Computed values

Compound; Space group; System; Functional; Remark; Result
Pb2Zn2SeSTe2; Pm, no. 6; -; N12; -; hole mass (harmonic mean over directions) 0.631 m_e
fluorite-type platinum dialuminide; Fm-3m, no. 225; -; r2SCAN meta-GGA; -; bulk modulus 143 GPa
CuPdIrS4; Imma, no. 74; -; r2SCAN meta-GGA; -; states at the Fermi level 0.12 per eV per atom
Pb4BiO4(PO4); P-1; -; r2SCAN+rVV10; -; "elastic constant (C44) 25.6 GPa; elastic constant (C55) 16.8 GPa; elastic constant (C66) 39.8 GPa; elastic constant (C14) -0.1 GPa; elastic constant (C15) 8.9 GPa; elastic constant (C16) 0.4 GPa"
Al0.0625Ga0.9375As–In0.625Al0.375P heterointerface (substrate: GaAs(110)); -; -; HSE06 with spin–orbit coupling; -; "electron barrier from the first layer into the second 0.140 eV; hole barrier from the first layer into the second 0.561 eV; calculated first layer's gap 1.377 eV; calculated second layer's gap 2.078 eV"
SnWMoS6; Cm, no. 8; atomically thin sheet, 2L; r2SCAN+D3(BJ); -; cleavage energy 0.39 J/m²
YPd3Al2; P6/mmm; -; r2SCAN meta-GGA; -; "colour CIELAB (L*) 80; colour CIELAB (a*) -3; colour CIELAB (b*) 16; colour CIELAB (C*) 16"
Be2Si2P3Sb; C2, no. 5; -; r2SCAN meta-GGA; -; calculated band gap 1.02 eV
FeCo3Al2; P-3m1; -; r2SCAN+rVV10; -; volume 11.2 Å³ per atom
M-fergusonite dysprosium tantalate; -; at 300 kelvin; r2SCAN meta-GGA; -; "frequency below which heat is carried (50%) 66 cm-1; frequency below which heat is carried (90%) 281 cm-1"
NbRu3Co2Al4; P4mm; (110) surface, 6.4 Å film; HSE06 hybrid DFT; doubtful; density of states within about 0.2 eV of the Fermi level 0.366 states/eV per atom
cristobalite-type boron phosphate; I-4, no. 82; -; HSE06 hybrid DFT; -; calculated band gap 9.61 eV